{"compound": "SrMgAuSi₂", "space_group": "F222, no. 22", "method": "PET-OMat-S (machine-learned potential)", "unit-cell volume [Å³]": 414.9, "number of atoms in the cell": 20, "volume per atom [Å³]": 20.75}
{"compound": "Be₃In₂O₄", "space_group": "P4̄2₁m, no. 113", "method": "r²SCAN", "cell volume [Å³]": 864.0, "number of formula units Z": 8, "volume per atom [Å³]": 12.00}